Computed values

r²SCAN predicts that Ga4NAs3 in Cm has a shortest distance from N to its first shell of neighbours of 1.969 Å and a longest distance from N to its first shell of neighbours of 2.180 Å.